First-principles data

Within r2SCAN, Au2AgMg8 [No. 71] is found to have an imaginary part of the interband dielectric function at 3 eV of 8.2 and an imaginary part of the interband dielectric function at 5 eV of 1.8.